When hexagonal BaSrNi₂O₆ (P6̄m2) is calculated with HSE06, the high-frequency dielectric constant ε_∞ is 5.27, the refractive index is 2.30, the Δn is 0.748, the reflectivity below the band gap is 0.155 and the α_e is 17.7 Å³ per formula unit.
When monoclinic Hf₃O₃N₂ (Cm) is calculated with r2SCAN, the high-frequency dielectric constant ε_∞ is 5.04, the ionic part of the relative permittivity is 11.9, the refractive index is 2.25, the Δn is 0.220, the reflectivity below the band gap is 0.147 and the α_e is 15.3 Å³ per formula unit.
When perovskite SrCeO₃ is calculated with PBEsol, the high-frequency dielectric constant ε_∞ is 5.24, the minimum optical phonon frequency at q = 0 is 72 cm-1, the highest zone-centre vibrational frequency including the LO shift is 646 cm-1 and the average frequency of the IR-active modes is 130 cm-1.
We ran r2SCAN and r2SCAN+rVV10 on orthorhombic BrCl (Cmcm) and found that its high-frequency dielectric constant ε_∞ is 5.18, its refractive index is 2.28, its Δn is 1.414, its reflectivity below the band gap is 0.152, its α_e is 7.81 Å³ per formula unit and its highest LO frequency of the IR-active modes is 281 cm-1.